Formula, Space group, Functional, Result
FeK₂Li₃O₄, "P2₁/c, No. 14", r2SCAN+U, pressure derivative of the band gap -8.8 meV/GPa; calculated dE_g/d ln V 0.55 eV; calculated V(∂Eg^dir/∂V) 0.55 eV; log-log slope of magnetic moment versus volume 0.02; incompressibility K 62.4 GPa
CH3Cl, Cmc21, r2SCAN+rVV10, pressure derivative of the band gap 37.8 meV/GPa; calculated dE_g/d ln V -0.39 eV; calculated V(∂Eg^dir/∂V) -0.75 eV; incompressibility K 10.3 GPa